Formula; Space group; Theory; Result
La2GeCN4F2; #12; PET-MAD-S 1.6 (machine-learned potential); "unit cell volume (20 atoms) 299.5 Å³; volume per atom 14.97 Å³"
fluorite-type MgF2; -; PBE+D3; "unit cell volume (Z = 4) 122.2 Å³; volume per atom 10.19 Å³"
La2Pd7Al12; #174; r2SCAN meta-GGA; "unit cell volume 361.4 Å³; number of formula units Z 1"
ThZnAsN; P4/nmm; HSE06 hybrid DFT; "unit cell volume (Z = 2) 151.4 Å³; volume per atom 18.93 Å³"